Simulation summary

r²SCAN run on Ir7Ni3 (space group #12) (remark: metallic, and in good metals electrons carry most of the heat) finished: B/G = 1.98, longitudinal acoustic velocity = 5.25 km/s, transverse sound velocity = 2.89 km/s, mean acoustic wave velocity = 3.22 km/s, Debye temperature = 404 K, theoretical minimum κ_L = 1.1 W/m-K
r²SCAN run on Pd2RhY3 (space group #65) (remark: metallic, and in good metals electrons carry most of the heat) finished: B/G = 2.92, longitudinal acoustic velocity = 4.40 km/s, transverse sound velocity = 2.13 km/s, mean acoustic wave velocity = 2.40 km/s, Debye temperature = 259 K, theoretical minimum κ_L = 0.64 W/m-K